Simulation summary

Cd3Hg2S2Te3 (Imm2) / DFT-HSE06 / volume of the unit cell: 621.4 Å³ / number of formula units Z: 2
InCe3O (Pm-3m) / DFT-PBEsol / volume of the unit cell: 111.4 Å³ / number of formula units Z: 1
NiCo2Fe (P4/mmm) / DFT-r2SCAN / volume of the unit cell: 43.80 Å³ / number of formula units Z: 1
CdMgSSe (Pmm2) / DFT (LDA) / volume of the unit cell: 97.60 Å³ / number of formula units Z: 1
Sn4PbTe5 (I4/mmm) / PET-MAD-S 1.6 (machine-learned potential) / volume of the unit cell: 662.0 Å³ / number of atoms in the cell: 20
GdAg11GaAs3Se16 (Cm) / r2SCAN+rVV10 / volume of the unit cell: 1601 Å³ / number of atoms in the cell: 64 / volume per atom: 25.02 Å³
Li2CoO3 (C2/m) / r2SCAN+U+rVV10 / volume of the unit cell (24 atoms): 188.9 Å³
AlFeMn (P63/mmc) / DFT-r2SCAN / volume of the unit cell (6 atoms): 80.16 Å³ / volume per atom: 13.36 Å³
Cd8Si8Sb15Te (C2) / DFT-PBEsol / volume of the unit cell (Z = 2): 1913 Å³ / volume per atom: 29.89 Å³
CaLiSb2 (P4/nmm) / r2SCAN+rVV10 / volume of the unit cell (Z = 2): 202.8 Å³
Ru5Si (P2/m) / DFT-PBEsol / volume of the unit cell (6 atoms): 79.60 Å³
BaCaPdGa (R3m) / PET-OMAD-S (machine-learned potential) / volume of the unit cell (hexagonal axes, Z = 3): 383.6 Å³
CdAg4Tb (F-43m) / DFT-r2SCAN / volume of the unit cell: 476.4 Å³ / number of formula units Z: 4
potassium selenide (P63/mmc) / DFT (LDA) / volume of the unit cell: 171.2 Å³ / number of atoms in the cell: 6
K3ClBr2 (P-3m1) / DFT-PBEsol / volume of the unit cell: 200.9 Å³ / number of atoms in the cell: 6
Zr(CO3)2 (Pa-3) / r2SCAN+rVV10 / volume of the unit cell: 491.8 Å³ / number of formula units Z: 4 / volume per atom: 13.66 Å³
Pd12ULi6 (R-3) / DFT-r2SCAN / volume of the unit cell (hexagonal axes): 851.0 Å³ / number of atoms in the cell: 57
Al3B5N8 (Pmm2) / rev-vdW-DF2 / volume of the unit cell: 171.7 Å³ / number of atoms in the cell: 16
Nb2Hf2C2PN (I4/mmm) / DFT-PBEsol / volume of the unit cell (16 atoms): 203.3 Å³
Au10YK (P6/mmm) / PET-OMAD-S (machine-learned potential) / volume of the unit cell (Z = 1): 241.3 Å³
Sb3Te4 (P63/m) / HSEsol / volume of the unit cell (14 atoms): 449.9 Å³
α-Zn3P2 (P42/nmc) / r2SCAN+D4 / volume of the unit cell: 721.2 Å³ / number of formula units Z: 8
BiSbSeTe2 (P2/m) / BEEF-vdW / volume of the unit cell: 342.7 Å³ / number of atoms in the cell: 10
WTl3O3F3 (R3) / DFT (LDA) / volume of the unit cell (hexagonal axes): 505.8 Å³ / number of formula units Z: 3
Ga4Zn8ScLa (C2/m) / PET-OMat-S (machine-learned potential) / volume of the unit cell: 495.5 Å³ / number of atoms in the cell: 28
lithium scandium tungstate (C2/c) / DFT-r2SCAN / volume of the unit cell: 543.8 Å³ / number of atoms in the cell: 48 / volume per atom: 11.33 Å³
Pt2Ti4C3 (P4/mmm) / DFT-r2SCAN / volume of the unit cell: 109.1 Å³ / number of atoms in the cell: 9
Ra4SO3 (C2/m) / DFT-PBEsol / volume of the unit cell: 423.1 Å³ / number of formula units Z: 2
CaK2GeO4 (I-4) / r2SCAN+D3(BJ) / volume of the unit cell (Z = 2): 272.4 Å³
Al3NiRu2 (P4/mmm) / DFT-HSE06 / volume of the unit cell: 76.64 Å³ / number of formula units Z: 1
Cu15BeB16PSe31 (P1) / r2SCANh / volume of the unit cell (Z = 1): 1069 Å³
InLa9Ge3S21 (R3) / DFT-r2SCAN / volume of the unit cell (hexagonal axes, Z = 6): 4945 Å³